Simulation summary

Nd4B4O11F2 (C2/c, No. 15) | r²SCAN shifted to the HSE06 gap (remark: 4f levels left out) | photon energy at which the direct absorption coefficient reaches 1 μm⁻¹ 6.97 eV | computed absorption edge offset above Eg 0.12 eV | photon energy at which the direct absorption coefficient reaches 10 μm⁻¹ 7.50 eV | α_dir(589 nm) 0.00 per μm | theoretical maximum power conversion efficiency of a 0.5 μm thick solar cell from direct absorption 0.0 %
K8HBr3Cl4 (R-3m, No. 166) | r²SCAN+rVV10 shifted to the HSE06 gap | photon energy at which the direct absorption coefficient reaches 1 μm⁻¹ 4.89 eV | computed absorption edge offset above Eg 0.26 eV | photon energy at which the direct absorption coefficient reaches 10 μm⁻¹ 5.11 eV | α_dir(589 nm) 0.00 per μm | theoretical maximum power conversion efficiency of a 0.5 μm thick solar cell from direct absorption 0.0 %
PaGeMoO6 (P-31c, No. 163) | r²SCAN+U shifted to the HSE06 gap | photon energy at which the direct absorption coefficient reaches 1 μm⁻¹ 3.44 eV | computed absorption edge offset above Eg 0.36 eV | photon energy at which the direct absorption coefficient reaches 10 μm⁻¹ 4.03 eV | α_dir(589 nm) 0.00 per μm | theoretical maximum power conversion efficiency of a 0.5 μm thick solar cell from direct absorption 2.0 %
TcLi5N4 (Pmmn, No. 59) | r²SCAN shifted to the HSE06 gap | photon energy at which the direct absorption coefficient reaches 1 μm⁻¹ 3.60 eV | computed absorption edge offset above Eg 0.26 eV | photon energy at which the direct absorption coefficient reaches 10 μm⁻¹ 3.77 eV | α_dir(589 nm) 0.00 per μm | theoretical maximum power conversion efficiency of a 0.5 μm thick solar cell from direct absorption 0.9 %
Cs3U2O6(PO4) (C2/c) | r²SCAN shifted to the HSE06 gap with spin–orbit coupling | photon energy at which the direct absorption coefficient reaches 1 μm⁻¹ 4.05 eV | computed absorption edge offset above Eg 0.25 eV | photon energy at which the direct absorption coefficient reaches 10 μm⁻¹ 5.03 eV | α_dir(589 nm) 0.00 per μm | theoretical maximum power conversion efficiency of a 0.5 μm thick solar cell from direct absorption 0.1 %
Al4GeS7 (Pmn21, No. 31) | r²SCAN shifted to the HSE06 gap | photon energy at which the direct absorption coefficient reaches 1 μm⁻¹ 3.78 eV | computed absorption edge offset above Eg 0.13 eV | photon energy at which the direct absorption coefficient reaches 10 μm⁻¹ 3.95 eV | α_dir(589 nm) 0.00 per μm | theoretical maximum power conversion efficiency of a 0.5 μm thick solar cell from direct absorption 0.4 %
PuNa6O6 (R-3, No. 148) | r²SCAN shifted to the HSE06 gap | photon energy at which the direct absorption coefficient reaches 1 μm⁻¹ 2.77 eV | computed absorption edge offset above Eg 0.06 eV | photon energy at which the direct absorption coefficient reaches 10 μm⁻¹ 4.22 eV | α_dir(589 nm) 0.00 per μm | theoretical maximum power conversion efficiency of a 0.5 μm thick solar cell from direct absorption 2.6 %
GaS (Pnnm) | r²SCAN shifted to the HSE06 gap | photon energy at which the direct absorption coefficient reaches 1 μm⁻¹ 2.93 eV | computed absorption edge offset above Eg 0.28 eV | photon energy at which the direct absorption coefficient reaches 10 μm⁻¹ 3.40 eV | α_dir(589 nm) 0.00 per μm | theoretical maximum power conversion efficiency of a 0.5 μm thick solar cell from direct absorption 4.8 %
HP2-SiS2 | r²SCAN shifted to the HSE06 gap | photon energy at which the direct absorption coefficient reaches 1 μm⁻¹ 4.10 eV | computed absorption edge offset above Eg 0.24 eV | photon energy at which the direct absorption coefficient reaches 10 μm⁻¹ 4.73 eV | α_dir(589 nm) 0.00 per μm | theoretical maximum power conversion efficiency of a 0.5 μm thick solar cell from direct absorption 0.0 %
InCeSrBr6 (P-31c, No. 163) | r²SCAN+U shifted to the HSE06 gap | photon energy at which the direct absorption coefficient reaches 1 μm⁻¹ 4.49 eV | computed absorption edge offset above Eg 0.58 eV | photon energy at which the direct absorption coefficient reaches 10 μm⁻¹ 5.74 eV | α_dir(589 nm) 0.00 per μm | theoretical maximum power conversion efficiency of a 0.5 μm thick solar cell from direct absorption 0.0 %
Ag2GeF6 (P21/c, No. 14) | r²SCAN shifted to the HSE06 gap | photon energy at which the direct absorption coefficient reaches 1 μm⁻¹ 4.73 eV | computed absorption edge offset above Eg 0.76 eV | photon energy at which the direct absorption coefficient reaches 10 μm⁻¹ 6.86 eV | α_dir(589 nm) 0.00 per μm | theoretical maximum power conversion efficiency of a 0.5 μm thick solar cell from direct absorption 0.0 %
GdBrF2 (R-3m, No. 166) | r²SCAN+rVV10 shifted to the HSE06 gap | photon energy at which the direct absorption coefficient reaches 1 μm⁻¹ 6.11 eV | computed absorption edge offset above Eg 0.02 eV | photon energy at which the direct absorption coefficient reaches 10 μm⁻¹ 6.37 eV | α_dir(589 nm) 0.00 per μm | theoretical maximum power conversion efficiency of a 0.5 μm thick solar cell from direct absorption 0.0 %
MnK2Te2 (Ibam, No. 72) | r²SCAN+rVV10 shifted to the HSE06 gap | photon energy at which the direct absorption coefficient reaches 1 μm⁻¹ 3.43 eV | computed absorption edge offset above Eg 0.12 eV | photon energy at which the direct absorption coefficient reaches 10 μm⁻¹ 3.51 eV | α_dir(589 nm) 0.00 per μm | theoretical maximum power conversion efficiency of a 0.5 μm thick solar cell from direct absorption 1.5 %
C21H14N2O (P21, No. 4) | r²SCAN+rVV10 shifted to the HSE06 gap | photon energy at which the direct absorption coefficient reaches 1 μm⁻¹ 3.23 eV | computed absorption edge offset above Eg 0.02 eV | photon energy at which the direct absorption coefficient reaches 10 μm⁻¹ 3.34 eV | α_dir(589 nm) 0.00 per μm | theoretical maximum power conversion efficiency of a 0.5 μm thick solar cell from direct absorption 2.4 %
MnFe3P4O16 (Pm, No. 6) | r²SCAN+U shifted to the HSE06 gap | photon energy at which the direct absorption coefficient reaches 1 μm⁻¹ 2.90 eV | computed absorption edge offset above Eg 0.00 eV | photon energy at which the direct absorption coefficient reaches 10 μm⁻¹ 4.19 eV | α_dir(589 nm) 0.00 per μm | theoretical maximum power conversion efficiency of a 0.5 μm thick solar cell from direct absorption 4.8 %
AlLa4LiO8 (Cmmm, No. 65) | r²SCAN shifted to the HSE06 gap | photon energy at which the direct absorption coefficient reaches 1 μm⁻¹ 5.35 eV | computed absorption edge offset above Eg 1.64 eV | photon energy at which the direct absorption coefficient reaches 10 μm⁻¹ 5.92 eV | α_dir(589 nm) 0.00 per μm | theoretical maximum power conversion efficiency of a 0.5 μm thick solar cell from direct absorption 0.0 %